Calculated properties

YGa4 intermetallic [Imma]
functional: r2SCAN
mean atoms-in-molecules (AIM) charge on Y: 1.55 e
mean atoms-in-molecules (AIM) charge on Ga: -0.39 e

YBSe3 [P2_1/c]
functional: r2SCAN
mean atoms-in-molecules (AIM) charge on Y: 1.99 e
mean atoms-in-molecules (AIM) charge on B: 0.90 e
mean atoms-in-molecules (AIM) charge on Se: -0.96 e

Cs2U3Po2O14 [P-1]
functional: r2SCAN
mean atoms-in-molecules (AIM) charge on Cs: 0.90 e
mean atoms-in-molecules (AIM) charge on U: 3.04 e
mean atoms-in-molecules (AIM) charge on Po: 2.35 e
mean atoms-in-molecules (AIM) charge on O: -1.11 e

C16H18ClNO3 [P2_1]
functional: r²SCAN+rVV10
mean atoms-in-molecules (AIM) charge on C: 0.14 e
mean atoms-in-molecules (AIM) charge on H: 0.16 e
mean atoms-in-molecules (AIM) charge on O: -1.25 e
mean atoms-in-molecules (AIM) charge on N: -1.19 e
mean atoms-in-molecules (AIM) charge on Cl: -0.27 e

fcc actinium
functional: r2SCAN
mean atoms-in-molecules (AIM) charge on Ac: 0.00 e

lanthanum platinum zinc phosphide La2Pt6ZnP [Pmmn]
functional: r2SCAN
mean atoms-in-molecules (AIM) charge on La: 1.75 e
mean atoms-in-molecules (AIM) charge on Pt: -0.67 e
mean atoms-in-molecules (AIM) charge on Zn: 0.40 e
mean atoms-in-molecules (AIM) charge on P: 0.13 e

ScPt12Sn3 intermetallic [P4/mmm]
functional: r2SCAN
mean atoms-in-molecules (AIM) charge on Sc: 1.73 e
mean atoms-in-molecules (AIM) charge on Pt: -0.45 e
mean atoms-in-molecules (AIM) charge on Sn: 1.24 e

Cr2Ti3Nb(PO4)6 [P1]
functional: r²SCAN+U
mean atoms-in-molecules (AIM) charge on Cr: 1.58 e
mean atoms-in-molecules (AIM) charge on Ti: 2.18 e
mean atoms-in-molecules (AIM) charge on Nb: 2.94 e
mean atoms-in-molecules (AIM) charge on P: 3.90 e
mean atoms-in-molecules (AIM) charge on O: -1.50 e

barium bismuth copper oxide BaBi4Cu3O12 [Im-3]
functional: r²SCAN+U
mean atoms-in-molecules (AIM) charge on Ba: 1.56 e
mean atoms-in-molecules (AIM) charge on Bi: 2.21 e
mean atoms-in-molecules (AIM) charge on Cu: 1.17 e
mean atoms-in-molecules (AIM) charge on O: -1.16 e

SrCr2SnO6 [R3]
functional: r²SCAN+U
mean atoms-in-molecules (AIM) charge on Sr: 1.61 e
mean atoms-in-molecules (AIM) charge on Cr: 1.87 e
mean atoms-in-molecules (AIM) charge on Sn: 2.47 e
mean atoms-in-molecules (AIM) charge on O: -1.30 e

NaCuNiF6 [P-31c]
functional: r²SCAN+U
mean atoms-in-molecules (AIM) charge on Na: 0.92 e
mean atoms-in-molecules (AIM) charge on Cu: 1.75 e
mean atoms-in-molecules (AIM) charge on Ni: 1.50 e
mean atoms-in-molecules (AIM) charge on F: -0.70 e

Li9Al4Sn5 intermetallic [P-3m1]
functional: r2SCAN
mean atoms-in-molecules (AIM) charge on Li: 0.86 e
mean atoms-in-molecules (AIM) charge on Al: 0.44 e
mean atoms-in-molecules (AIM) charge on Sn: -1.91 e